AM05 gives layered LiMoO2 (space group R-3m) a cell volume (hexagonal axes) of 106.7 Å³ and a number of atoms in the cell of 12.

SevenNet-l3i5 (machine-learned potential) gives chalcopyrite CdSnAs2 (space group I-42d) a volume of the conventional unit cell of 471.8 Å³ and a number of atoms in the cell of 16.

LDA gives cubic PbSe2 (space group Pa-3) a cell volume (Z = 4) of 347.8 Å³ and a volume per atom of 28.98 Å³.

PET-OMAD-S (machine-learned potential) predicts that tetragonal GeSeSn4Te4 (space group I4mm) has a unit cell volume of 581.8 Å³ and a number of formula units Z of 2.